DFT results

r2SCAN+U+rVV10 gives monoclinic TlTiCl3 in C2/m, No. 12 a unit cell volume (Z = 4) of 509.6 Å³ and a volume per atom of 25.48 Å³.